[r2SCAN] LuIrSn (P-62m): real part of the dielectric function at 633 nm = 6.8, dielectric loss factor ε″ at 633 nm wavelength = 9.7
[r2SCAN] AuLa2Rh (R-3m, No. 166): real part of the dielectric function at 633 nm = -9.6, dielectric loss factor ε″ at 633 nm wavelength = 21
[r2SCAN] AgBaCu5P2 (P4/mmm, No. 123): real part of the dielectric function at 633 nm = 3.2, dielectric loss factor ε″ at 633 nm wavelength = 15
[r2SCAN] AsIrNa (P4/nmm, No. 129): real part of the dielectric function at 633 nm = 8.6, dielectric loss factor ε″ at 633 nm wavelength = 8.4
[r2SCAN+rVV10] AuSbSe (Pmn2_1, No. 31): real part of the dielectric function at 633 nm = 3.7, dielectric loss factor ε″ at 633 nm wavelength = 18
[r2SCAN+rVV10] As2AuBa2 (C2/m, No. 12): real part of the dielectric function at 633 nm = 11, dielectric loss factor ε″ at 633 nm wavelength = 13
[r2SCAN] GaNi3Zr2 (P6_3/mmc, No. 194): real part of the dielectric function at 633 nm = -3.4, dielectric loss factor ε″ at 633 nm wavelength = 26
[r2SCAN] Sc2Zn15Al2 (R-3m): real part of the dielectric function at 633 nm = 2.2, dielectric loss factor ε″ at 633 nm wavelength = 34
[r2SCAN] Al5CoRh4 (P4/mmm, No. 123): real part of the dielectric function at 633 nm = 0.02, dielectric loss factor ε″ at 633 nm wavelength = 15
[r2SCAN] GeMgRu (P4/nmm, No. 129): real part of the dielectric function at 633 nm = -0.23, dielectric loss factor ε″ at 633 nm wavelength = 23
[r2SCAN] CPdTi2 (R3m, No. 160): real part of the dielectric function at 633 nm = 1.8, dielectric loss factor ε″ at 633 nm wavelength = 18
[r2SCAN] B6TaTi4 (Cmmm, No. 65): real part of the dielectric function at 633 nm = 4.4, dielectric loss factor ε″ at 633 nm wavelength = 20
[r2SCAN] Cu2NbSi4Ti (P4mm, No. 99): real part of the dielectric function at 633 nm = 4.6, dielectric loss factor ε″ at 633 nm wavelength = 29
[r2SCAN] YRu2 (P63/mmc): real part of the dielectric function at 633 nm = -7.6, dielectric loss factor ε″ at 633 nm wavelength = 35
[r2SCAN] AsMg2Pt8 (P4/mmm, No. 123): real part of the dielectric function at 633 nm = -12, dielectric loss factor ε″ at 633 nm wavelength = 31
[r2SCAN] In3Mg6Ni (Pnnm, No. 58): real part of the dielectric function at 633 nm = -21, dielectric loss factor ε″ at 633 nm wavelength = 25